Calculated properties

MoZnN2 in P-6m2, no. 187
functional: DFT (LDA)
remark: doubtful: it includes the strain energy of another functional's geometry
energy of formation: -0.3 eV per atom

Sr2NaSbBr8 in P2/m, no. 10
functional: r2SCAN+rVV10
energy of formation: -1.7 eV per atom

OsTb6I10 in P-1, no. 2
functional: r2SCAN+rVV10
energy of formation: -1.4 eV per atom

ScPd5Sn in P4/mmm
functional: r2SCAN+rVV10
energy of formation: -0.7 eV per atom

PbLaO2F in P21/m
functional: DFT-PBEsol
energy of formation: -2.7 eV per atom

Al6Mo in Cmcm, no. 63
functional: DFT-r2SCAN
energy of formation: -0.1 eV per atom

Mg3CuSbF5 in P2_1, no. 4
functional: r2SCAN+rVV10
energy of formation: -2.9 eV per atom

Hf3AsP2 in P63/mmc
functional: DFT-r2SCAN
energy of formation: -1.3 eV per atom

Y2Pt3ZnSi4 in P-4m2
functional: DFT-r2SCAN
energy of formation: -1.0 eV per atom

Al3IrNi2Sc3 in P-62m, no. 189
functional: DFT-r2SCAN
energy of formation: -0.7 eV per atom

A15 PtV3
functional: DFT-r2SCAN
energy of formation: -0.5 eV per atom

C34H20N2O8 in P-1, no. 2
functional: r2SCAN+rVV10
energy of formation: -0.2 eV per atom

Pd2Si in Fm-3m
functional: SCAN
remark: doubtful: it includes the strain energy of another functional's geometry
energy of formation: -0.7 eV per atom
measured: Pd2Si (P-62m): formation enthalpy -240.2 kJ/mol

Ag2SrSe2 in R-3m, no. 166
functional: N12
energy of formation: -0.7 eV per atom

Al4Se3S in Cm
functional: r2SCAN+D4
energy of formation: -0.9 eV per atom

AlIn2Zr in I4/mmm, no. 139
functional: DFT-r2SCAN
energy of formation: -0.3 eV per atom

Ni3Zr3Sb4 in I-43d, no. 220
functional: DFT-r2SCAN
energy of formation: -0.7 eV per atom

Pt3Ni12Cr in P4/mmm, no. 123
functional: DFT-r2SCAN
energy of formation: 0.0 eV per atom

Pt3As2 in Ibam, no. 72
functional: DFT-r2SCAN
energy of formation: -0.3 eV per atom

InAl3O6 in C2/m
functional: SevenNet-0 (machine-learned potential)
energy of formation: -2.6 eV per atom

Zn4NaP3 in R-3m, no. 166
functional: DFT-HSE06
energy of formation: -0.4 eV per atom

Al2B4As3P3 in Cm
functional: DFT-PBEsol
remark: doubtful: it relaxed to a cell whose proportions differ from the given one's by over 8%
energy of formation: -0.1 eV per atom

TiGe in Pnma, no. 62
functional: DFT-r2SCAN
energy of formation: -0.6 eV per atom

AlAgSiS4 in I-4, no. 82
functional: r2SCAN+D4
energy of formation: -0.9 eV per atom

CuPd2Ta in P4/mmm, no. 123
functional: mBEEF
energy of formation: -0.3 eV per atom

CrCdTlCl6 in P312, no. 149
functional: r2SCAN+rVV10
remark: doubtful: it includes the strain energy of another functional's geometry
energy of formation: -1.4 eV per atom

Li2MoO4 in R-3
functional: HSE06+D3
energy of formation: -2.2 eV per atom
measured: formation enthalpy -363.36 kcal/mol (298 K)

Pt3ZrMg2 in P4/mmm, no. 123
functional: DFT-r2SCAN
energy of formation: -1.0 eV per atom

VCu2CsO4 in I-42d, no. 122
functional: r2SCAN+U
energy of formation: -1.6 eV per atom

AlWV4 in Cmmm, no. 65
functional: DFT-r2SCAN
energy of formation: -0.1 eV per atom

SnPbMgS3 in P3m1, no. 156
functional: DFT-PBEsol
energy of formation: -0.8 eV per atom

ordered SnS0.2Se0.4Te0.4 in I4mm, no. 107
functional: DFT-PBEsol
energy of formation: -0.4 eV per atom